Calculated properties

Formula, Symmetry, System, Theory, Remark, Result, experiment
K3Ir2H9, "P63/mmc, no. 194", -, r²SCAN, -, ρ_calc 4.19 g cm⁻³; ΔE vs. competing phases -1 meV per atom; atomization energy per atom 3.10 eV per atom, -
ScNbMn2, "P4/mmm, no. 123", -, r²SCAN, -, ρ_calc 5.828 g cm⁻³; average nearest-neighbor distance ⟨d_NN⟩ 2.772 angstrom; lattice parameter a 3.262 angstrom; lattice parameter c 6.634 angstrom; mean bond length between the Sc site and its 8 nearest neighbours 3.003 angstrom, -
a-As29Ga18S53, -, -, r2SCAN+rVV10, a learned potential made the glass, density d 3.45 g cm⁻³, -
TiMn3RuP4, "C2/m, no. 12", -, r2SCAN+rVV10, -, ρ_calc 6.01 g cm⁻³; ΔE vs. competing phases 96 meV per atom; atomization energy per atom 4.72 eV per atom; N(E_F) 0.40 per eV per atom, -
InHfSbS5, "Pnma, no. 62", -, r2SCAN+rVV10, -, ρ_calc 4.88 g cm⁻³; ΔE vs. competing phases 54 meV per atom; atomization energy per atom 4.41 eV per atom, -
SrY2Te8Se2, "P-4m2, no. 115", -, vdW-DF3-opt2, -, ρ_calc 6.12 g cm⁻³; ΔE vs. competing phases 85 meV per atom; N(E_F) 0.25 per eV per atom, -
Ca6Ga2N, "Fm-3m, no. 225", -, r²SCAN, -, ρ_calc 2.75 g cm⁻³, -
LiTeBr4, Cccm, no spin, r2SCAN+rVV10, -, ρ_calc 4.32 g cm⁻³; atomization energy per atom 2.46 eV per atom; N(E_F) 0.131 per eV per atom, -
Hf4Se, P2/c, -, r²SCAN, -, ρ_calc 11.66 g cm⁻³; ΔE vs. competing phases 174 meV per atom; atomization energy per atom 5.98 eV per atom; N(E_F) 0.58 per eV per atom, -
ordered Ge0.125Si0.875O2, "P3121, no. 152", -, r²SCAN, -, ρ_calc 2.86 g cm⁻³; ΔE vs. competing phases 13 meV per atom; atomization energy per atom 6.28 eV per atom, -
yttrium oxytungstate (Y2WO6), "C2/c, no. 15", -, r²SCAN, -, ρ_calc 6.65 g cm⁻³; ΔE vs. competing phases 13 meV per atom; atomization energy per atom 7.00 eV per atom, Y2WO6 (P21/m): density = 6630 kg/m³
Al/P-doped SiO2 glass (10 cation % Al and 8 cation % P), -, -, r2SCAN+rVV10, a learned potential made the glass, volumetric mass density 2.304 g cm⁻³; Young's modulus of elasticity 70.871 GPa; average cation coordination number 3.995; average bond length d_avg 1.625 angstrom; formation energy per atom -2.914 eV per atom, -
K2Hf3Se6, "P-31m, no. 162", -, r²SCAN, -, ρ_calc 6.02 g cm⁻³; ΔE vs. competing phases 15 meV per atom; atomization energy per atom 4.82 eV per atom; N(E_F) 0.36 per eV per atom, -
RbFeTi3O8, "Cm, no. 8", -, r2SCAN+U, -, ρ_calc 4.41 g cm⁻³; ΔE vs. competing phases 14 meV per atom, -
LuSc(BO3)2, R-3, -, r²SCAN, -, ρ_calc 5.28 g cm⁻³; ΔE vs. competing phases 4 meV per atom; atomization energy per atom 7.08 eV per atom, -
Ti3SiC2, P63/mmc, no spin, r²SCAN, -, ρ_calc 4.51 g cm⁻³; atomization energy per atom 6.59 eV per atom; N(E_F) 0.355 per eV per atom, Ti3SiC2 (P63/mmc): density = 4.51 g/cm³ (theoretical (fully dense))
CaGa2Al2As4, "P-3m1, no. 164", -, r²SCAN, -, ρ_calc 4.29 g cm⁻³; ΔE vs. competing phases 26 meV per atom; atomization energy per atom 3.62 eV per atom, -
NdNiAl, P-62m, -, r²SCAN, -, ρ_calc 6.60 g cm⁻³; ΔE vs. competing phases 8 meV per atom; N(E_F) 0.72 per eV per atom, -
alpha-CsSO2F, Pnma, -, r2SCAN+rVV10, -, ρ_calc 3.56 g cm⁻³; ΔE vs. competing phases 55 meV per atom; atomization energy per atom 4.05 eV per atom, -
RbCdAs, P63/mmc, -, r²SCAN, -, ρ_calc 4.67 g cm⁻³; ΔE vs. competing phases 13 meV per atom; atomization energy per atom 2.09 eV per atom, -
Bi3SbS6, P21/m, -, r2SCAN+rVV10, -, ρ_calc 6.02 g cm⁻³; atomization energy per atom 3.28 eV per atom, -
BaMgSn2Se6, "Pnma, no. 62", nonmagnetic calculation, r²SCAN, -, ρ_calc 5.26 g cm⁻³; atomization energy per atom 3.55 eV per atom, -
TaNiB2, "Pnma, no. 62", -, r²SCAN, -, ρ_calc 11.46 g cm⁻³; ΔE vs. competing phases -49 meV per atom; atomization energy per atom 6.92 eV per atom; N(E_F) 0.21 per eV per atom, TaNiB2 (phase not stated): density = 10.1 g/cm³
amorphous Si85Ca15 oxynitride with 52% N, -, -, r2SCAN+rVV10, a learned potential made the glass, density d 2.83 g cm⁻³, -
Bi4As2Se3, "P-3m1, no. 164", -, r²SCAN, -, ρ_calc 7.81 g cm⁻³; ΔE vs. competing phases 34 meV per atom; atomization energy per atom 2.71 eV per atom, -
SrSn3S4, "R3m, no. 160", -, r²SCAN, -, ρ_calc 4.32 g cm⁻³; ΔE vs. competing phases 35 meV per atom; atomization energy per atom 3.88 eV per atom, -
2H-molybdenum(IV) selenide, -, -, r2SCAN+rVV10, -, ρ_calc 6.81 g cm⁻³; ΔE vs. competing phases -236 meV per atom; atomization energy per atom 4.56 eV per atom, "density = 6.9 g/cm³ (2H), cohesive energy = 4.55 eV per atom (heats of formation)"
ordered MnSe0.5S0.5, "Pmma, no. 51", -, r²SCAN, -, ρ_calc 3.96 g cm⁻³; ΔE vs. competing phases 65 meV per atom; atomization energy per atom 3.95 eV per atom, -
ordered FeW0.5Mo0.5S4, "Imm2, no. 44", -, rev-vdW-DF2, -, ρ_calc 5.240 g cm⁻³; average nearest-neighbor distance ⟨d_NN⟩ 2.338 angstrom; lattice parameter a 3.153 angstrom; lattice parameter b 23.84 angstrom; lattice parameter c 5.463 angstrom; mean bond length between the Fe site and its 6 nearest neighbours 2.268 angstrom, -
ZrW7, "P4/mmm, no. 123", -, optB86b-vdW, -, ρ_calc 17.48 g cm⁻³; ΔE vs. competing phases 65 meV per atom; N(E_F) 0.45 per eV per atom, -
TbHf15Ti16Al16, P-3m1, -, r²SCAN, -, ρ_calc 7.63 g cm⁻³; ΔE vs. competing phases 36 meV per atom; N(E_F) 0.83 per eV per atom, -
Ca4OsN4, "P-1, no. 2", -, r²SCAN, -, ρ_calc 4.94 g cm⁻³; ΔE vs. competing phases 92 meV per atom; atomization energy per atom 4.74 eV per atom, -